Calculated properties

TaAl (P-3m1) / EAM (force field) / volume of the conventional unit cell 70.74 Å³ / number of atoms in the cell 4 / volume per atom 17.68 Å³
LaOsGe<sub>3</sub> (I4mm) / PET-OMat-S (machine-learned potential) / cell volume V (Z = 2) 206.5 Å³
RbCu<sub>4</sub>Se<sub>3</sub> (P4/mmm) / DFT (r2SCAN) / unit cell volume (8 atoms) 161.1 Å³ / volume per atom 20.14 Å³
WNi2Zn3 (P4/mmm) / DFT (r2SCAN) / unit cell volume (Z = 1) 75.76 Å³